[DFT (LDA)] CaAg₂Se₂ (P-3m1): lowest optical-branch frequency at the BZ center (negative for an imaginary mode) = 68.12 1/cm
[DFT (r2SCAN)] MgNpRuO₆ (P-31c) (remark: the magnetic order is undecided): maximum atomic magnetic moment μ_max = 1.19 μB, Js = 0.00 T
[DFT (PBEsol)] Na4GaI5 (C2/m): ΔEf = -1.22 eV per atom
[DFT (r2SCAN)] Sr₂Cu₄BiSb₃ (P-4m2): resistivity × MFP, worst axis = 55.9 ×10⁻¹⁶ Ω m²
[r2SCAN+rVV10 with HSE06 band edges] In(001)/Ba₂PCl(10-14) contact (remark: this method failed a lab check: a barrier's change between two metals on one substrate): Schottky barrier Φn = 0.679 eV, Schottky barrier Φp = 1.14 eV
[hybrid DFT (HSE06)] 4H-SiC (P63mc), B on C's site next to N on C's site (remark: shallow levels aren't counted): highest stable q = 1 e, lowest stable q = 0 e
[r2SCAN shifted to the HSE06 gap + SOC] BaInBi (P3m1): calculated energy difference ΔE (absorption onset minus band gap) = 0.03 eV, photon energy at which the direct absorption coefficient reaches 10 μm⁻¹ = 0.81 eV, direct absorption coefficient at 589 nm = 48 per μm, η_max of an ideal 0.5 μm thick solar cell (direct transitions only) = 6.9 %
[DFT (r2SCAN)] La2Pd3Si5 (Ibam): ratio of absorption cross-section to particle volume for a small sphere suspended in water at wavelengths of 400 to 700 nm = 15 μm²/μm³, ratio of absorption cross-section to particle volume for a small sphere suspended in water at wavelengths of 700 to 1350 nm = 6.3 μm²/μm³
[r2SCAN+rVV10] NaHoS₂(10-14) covered by LaLuO₃(100): work of separation (WoS) = 1.06 J m-2, minimum atom–atom distance between film and substrate = 2.15 Å, potential step due to the interface dipole = -0.367 eV
[hybrid DFT (HSE06)] Ba2YMnO6 (Fm-3m): calculated energy band gap = 0.00 eV
[DFT (r2SCAN)] Y₂H₄Se (R-3m): calculated direct gap Eg^dir = 1.80 eV
[r2SCAN+rVV10] AlSn₃Sb₃ (P3m1): volume per atom = 29.6 Å3/atom